DFT results

Formula  Symmetry  System  Theory  Result
tetragonal Lu$_{2}$Hf$_{2}$O$_{5}$Se$_{2}$  I4/mmm  -  MACE-MPA-0 (machine-learned potential)  volume 16.9 Å³/atom
α-SeO$_{2}$  -  p-type carriers  HSE06 + spin-orbit coupling  Seebeck coefficient at 300 K (doping 1e+18 per cm³) 618 μV/K; Seebeck coefficient at 300 K (doping 1e+19 per cm³) 420 μV/K; Seebeck coefficient at 300 K (doping 1e+20 per cm³) 229 μV/K; Seebeck coefficient at 300 K (doping 1e+21 per cm³) 81 μV/K